First-principles data

Task: estimate the r2SCAN with HSE06 band edges result for Ru2Si on CdSe(000-1) (remark: this method failed a lab check: a barrier's change between two contacts on one III–V crystal; this method failed a lab check: a barrier's change between two nitrides or other such compounds on Si or Ge).
Answer: electron barrier 0.220 eV and hole barrier 1.20 eV

Task: estimate the r2SCAN result for Hf<sub>2</sub>Sc (C2/c, monoclinic).
Answer: colour CIELAB (L*) 78, colour CIELAB (a*) -4, colour CIELAB (b*) 0.00 and colour CIELAB (C*) 4